{"compound": "Pa2VN3", "space_group": "Immm", "method": "DFT (r2SCAN)", "net magnetic moment [μB/formula unit]": 0.00}
{"compound": "NaAuSb", "space_group": "Pnma", "method": "DFT (r2SCAN)", "magnetic moment [μB per formula unit]": 0.00}
{"compound": "CePdP", "space_group": "P63/mmc", "method": "AM05", "remark": "other calculations of this phase find no net moment", "total spin moment per formula unit [μB]": 0.94}
{"compound": "MnZr3N5", "space_group": "P63/mmc", "method": "DFT (r2SCAN)", "magnetic moment per formula unit [μB]": 0.00}
{"compound": "Sr2FeNbO6", "space_group": "P4/mmm", "method": "DFT (PBEsol)", "remark": "other calculations of this phase find no net moment", "total magnetization [μB per formula unit]": 3.81}
{"compound": "Co2Pt2SiGe", "space_group": "P3m1", "method": "DFT (PBE)", "remark": "another spin order may be lower", "net moment [μB/formula unit]": 1.10}
{"compound": "La2CuSb4", "space_group": "P-4m2", "method": "DFT (r2SCAN)", "total magnetic moment per formula unit [μB]": 0.00}
{"compound": "TlInCl2", "space_group": "Amm2", "method": "r2SCAN+rVV10", "magnetic moment [μB per formula unit]": 0.00}